We ran r2SCAN + spin-orbit coupling on cubic AlGdO3 and found that its orbital moments (spins along a, Gd) is 0.013 μB. We ran r2SCAN meta-GGA on ThIr2Ge2 in P4/nmm and found that its energy of formation is -0.89 eV/atom. When SeSi2 in No. 63 is calculated with HSE06+D3, the computed least direct gap is 0.41 eV, the density is 3.41 g/cm³ and the energy above competing phases is 53 meV/atom. We ran r2SCAN+U on HfO5V2 in No. 36 and found that its energy of formation is -2.98 eV/atom.